Calculated properties

Q: What does optB86b-vdW give for Pd2AuTe6 in P-31m?
A: The conventional cell volume (Z = 1) is 226.6 Å³.

Q: What does r²SCAN give for KBO2 in R-3c?
A: The conventional cell volume (hexagonal axes, Z = 18) is 1020 Å³.

Q: What does MACE-MPA-0+D3(BJ) (machine-learned potential) give for 2H-WSe2 in P63/mmc?
A: The conventional cell volume is 123.6 Å³, the number of atoms in the cell is 6 and the volume per atom is 20.60 Å³.

Q: What does AM05 give for KO₈ in I4mm, no. 107?
A: The conventional cell volume (18 atoms) is 295.7 Å³.